Computed values

In2GaAlAs4 (Cm)
functional: PBE+D3
volume of the conventional unit cell (16 atoms): 420.1 Å³
volume per atom: 26.26 Å³